r²SCAN+rVV10 run on triclinic Hg₅Sb₂Br₅ (space group P1̄, No. 2) finished: unit cell volume = 361.6 Å³, number of atoms in the cell = 12
N12 run on Zr2VSi2Ge (space group Cmmm) finished: unit cell volume (12 atoms) = 192.9 Å³, volume per atom = 16.07 Å³
GGA-PBEsol run on Y4CTe2 (space group C2/m) finished: unit cell volume (Z = 2) = 335.5 Å³
SevenNet-0 (machine-learned potential) run on MnTe (space group P63/mmc) finished: unit cell volume (8 atoms) = 189.7 Å³
vdW-DF2 run on rhombohedral Zn₃CdSiO₆ (space group R3m, No. 160) finished: unit cell volume (hexagonal axes) = 412.7 Å³, number of atoms in the cell = 33
MACE-MPA-0+D3(BJ) (machine-learned potential) run on trigonal Ga₅In₃Se₅S₃ (space group P3m1, No. 156) finished: unit cell volume (16 atoms) = 408.1 Å³, volume per atom = 25.51 Å³
PET-OMAD-S (machine-learned potential) run on monoclinic MoW (space group P2₁/m, No. 11) finished: unit cell volume = 62.11 Å³, number of formula units Z = 2
GGA-PBEsol run on tetragonal Pt₂RhMo₃ (space group P4/mmm, No. 123) finished: unit cell volume (6 atoms) = 88.09 Å³
GGA-PBEsol run on hexagonal GdSH (space group P6₃/mmc, No. 194) finished: unit cell volume = 89.83 Å³, number of atoms in the cell = 6
MACE-MPA-0+D3(BJ) (machine-learned potential) run on cubic InCs₃Br₆ (space group Fm3̄m, No. 225) finished: unit cell volume (40 atoms) = 1746 Å³, volume per atom = 43.65 Å³
GGA-PBEsol run on tetragonal Fe₂RbAs₂ (space group I4/mmm, No. 139) finished: unit cell volume (10 atoms) = 198.0 Å³, volume per atom = 19.80 Å³
GGA-PBEsol run on InGa2Sb3 (space group I-4m2) finished: unit cell volume = 366.5 Å³, number of atoms in the cell = 12